Computed values

GaPtNi6 in Fm-3m by r2SCAN -> conventional cell volume 368.3 Å³, number of formula units Z 4
cubic HfO2 in Fm-3m by r²SCAN+rVV10 -> conventional cell volume (12 atoms) 126.7 Å³, volume per atom 10.56 Å³
RuBaSi in P4/nmm by r2SCAN -> conventional cell volume 178.9 Å³, number of atoms in the cell 6, volume per atom 29.82 Å³
chalcopyrite MgSiN2 by revPBE -> conventional cell volume (Z = 4) 174.8 Å³
NaCs3Si4 in Cmcm by r2SCAN -> conventional cell volume (32 atoms) 1122 Å³, volume per atom 35.05 Å³
Ga2InP3 in Cmc2_1 by r2SCAN -> conventional cell volume 527.1 Å³, number of atoms in the cell 24, volume per atom 21.96 Å³
LaCuN in P42/mmc by MACE-MPA-0 (machine-learned potential) -> conventional cell volume (Z = 2) 101.7 Å³
NiCu4ZnSe8 in R3m by PBEsol -> conventional cell volume (hexagonal axes) 786.7 Å³, number of atoms in the cell 42, volume per atom 18.73 Å³
BeMgSi2P4 in I-4 by PBEsol -> conventional cell volume (Z = 2) 298.4 Å³
Mg15Sn in P-6m2 by r2SCAN -> conventional cell volume 361.0 Å³, number of formula units Z 1
Bi2Th in P4/nmm by r²SCAN+rVV10 -> conventional cell volume 190.4 Å³, number of formula units Z 2
NBrO3 in P2_12_12_1 by rev-vdW-DF2 -> conventional cell volume (20 atoms) 321.6 Å³